calcium scandate (space group Pnma)
functional: r2SCAN0
unit cell volume: 325.1 Å³
number of atoms in the cell: 28
volume per atom: 11.61 Å³

In2PAs (space group P-4m2)
functional: DFT-LDA
unit cell volume: 207.5 Å³
number of formula units Z: 2

TiBeBN (space group P-3m1)
functional: r2SCAN meta-GGA
unit cell volume (Z = 2): 63.68 Å³
volume per atom: 7.960 Å³

ThGeTe (space group I4/mmm)
functional: r2SCAN+rVV10
unit cell volume: 325.0 Å³
number of atoms in the cell: 12

L12 triiron aluminide (space group Pm-3m)
functional: r2SCAN meta-GGA
unit cell volume (Z = 1): 48.36 Å³

mercury zinc sulfide (HgZnS2) (space group Pmn21)
functional: optPBE-vdW
unit cell volume: 188.9 Å³
number of formula units Z: 2

Ta2MoOs intermetallic (space group Fm-3m)
functional: PET-OMat-S (machine-learned potential)
unit cell volume: 263.2 Å³
number of formula units Z: 4

calcium yttrium selenide (CaY4Se7) (space group Cm)
functional: DFT (PBEsol)
unit cell volume (Z = 2): 607.8 Å³
volume per atom: 25.33 Å³